Simulation summary

[r2SCAN+rVV10] SrY₄Se₅ (C2/m): Im ε_inter at ħω = 3 eV = 1.1, Im ε_inter at ħω = 5 eV = 6.1
[r2SCAN+U] LaMnCrO₆ (P3̄1c): principal EFG component Vzz at the La site = -6.65 ×10²¹ V/m², EFG asymmetry (La) = 0.00, magnitude of the La quadrupole coupling constant = 33.1 MHz, highest La NQR frequency = 7.10 MHz, principal EFG component Vzz at the Mn site = 0.23 ×10²¹ V/m², EFG asymmetry (Mn) = 0.00